WMo₃ (space group Cm) | DFT (r2SCAN) | N(EF) with SOC: 0.46 per eV per atom